Crystal, Space group, System, Theory, Remark, Theoretical smallest direct gap [eV]
InGaY4N6, Cm, -, HSE, -, 2.061
CuAlSeTe, Cc, "(010)-oriented surface, 4.1 Å thick layer", HISS, -, 3.672
ordered Zn0.5Cd0.5SiAs2, I-4, -, GGA-PBEsol, -, 0.817
ordered AlP0.5As0.5, P2_1/m, in the Ga2PAs lattice, sX-LDA, -, 0.659
ZrHf2SSe5, P3m1, -0.5% uniaxial strain along [11-20], LDA, -, 0.810
In5P3AsSb, Cm, -, SCAN+rVV10, doubtful: the gap is so narrow that the bands may be crossed or inverted, 0.081
Na3Cl2Br, P-3m1, -, r2SCAN0, -, 6.650
ordered In0.5Ga0.5S0.75Se0.25, Cm, -, LDA, -, 0.827